In experiments on OsS2 (Pa-3), the formation enthalpy is -0.504 eV/atom (298 K). Within r2SCAN+D4, erlichmanite (osmium disulfide) is found to have a formation energy of -0.54 eV/atom.

Within DFT-r2SCAN, NaCaVO4 (Cmcm, orthorhombic) (at 300 K) is found to have a median phonon mean free path for heat conduction of 5.7 nm, a median group velocity of heat-carrying phonons of 3.1 km/s and a median τph (heat carriers) of 1.8 ps.